Computed values

crystal & symmetry & functional & remark & result \\
\hline
Ni$_2$SbVO$_6$ & R3 & PBE+U & - & volume of the unit cell (hexagonal axes) 324.9 Å³; number of atoms in the cell 30 \\
AuBa$_2$ & P6$_3$mc & r2SCAN+rVV10 & - & volume of the unit cell (Z = 2) 292.9 Å³ \\
Al$_3$Cu$_6$NbTi$_2$ & P4/mmm & HSE06 & doubtful & volume of the unit cell (Z = 1) 166.5 Å³ \\
Bi4Si3O12 & I-43d & r2SCAN+rVV10 & - & volume of the unit cell (Z = 4) 1075 Å³; volume per atom 14.14 Å³ \\
Ac2(CN2)Se2 & C2/m & r2SCAN & - & volume of the unit cell 331.7 Å³; number of formula units Z 2 \\
ScInN2 & P-4m2 & HSE06 & - & volume of the unit cell 59.59 Å³; number of formula units Z 1; volume per atom 14.90 Å³ \\
Al$_3$CoTaTi & Amm2 & MACE-MPA-0 (machine-learned potential) & - & volume of the unit cell (12 atoms) 180.6 Å³ \\
MnVTa$_2$ & P4/mmm & r2SCAN & - & volume of the unit cell (4 atoms) 60.04 Å³ \\
Ti$_3$CN$_2$ & P-3m1 & PBE & - & volume of the unit cell 58.82 Å³; number of formula units Z 1 \\
ErB2C & No. 51 & PBEsol & - & volume of the unit cell 84.95 Å³; number of formula units Z 2 \\
bismuth tellurobromide (BiTeBr) & P6$_3$mc & r2SCAN+D4 & - & volume of the unit cell (Z = 2) 213.8 Å³; volume per atom 35.64 Å³ \\
ordered In$_{0.5}$Ga$_{0.5}$As$_{0.75}$Sb$_{0.25}$ & Cm & PBEsol & - & volume of the unit cell (16 atoms) 431.1 Å³ \\